Simulation summary

V2O3F3 [P1, #1] | r2SCAN+U | B/G ratio 0.69 | longitudinal wave speed cL 5.00 km s⁻¹ | S-wave velocity VS 3.52 km s⁻¹ | mean acoustic wave velocity 3.82 km s⁻¹ | TD 490 K | theoretical minimum κL 1.2 W m-1 K-1